Computed values

| Formula | Space group | Theory | Remark | Result |
|---|---|---|---|---|
| Fe3CoPdNi | P4mm | DFT-PBEsol | - | cell volume V 70.81 Å³; number of formula units Z 1 |
| LaCoGe3 | I4mm | hybrid DFT (HSE06) | - | cell volume V 183.2 Å³; number of atoms in the cell 10 |
| ZrSiO4 | F-43m | DFT-PBE | - | cell volume V (24 atoms) 572.4 Å³; volume per atom 23.85 Å³ |
| Hg4STe3 | Amm2 | DFT-PBEsol | doubtful: two programs disagree under PBEsol | volume of the unit cell 513.6 Å³; number of atoms in the cell 16 |
| HfTi2VS8 | P2/m | DFT (r2SCAN) | - | unit cell volume 232.2 Å³; number of formula units Z 1 |
| Sc5Nb3Fe6Be9Al | R3m | DFT-PBEsol | - | cell volume V (hexagonal axes) 889.9 Å³; number of formula units Z 3 |
| MgSrAu2Zn2 | P-3m1 | revTPSS | - | volume of the unit cell (6 atoms) 123.2 Å³ |
| Pt | Fm-3m | DFT-PBEsol | - | cell volume V (4 atoms) 59.93 Å³ |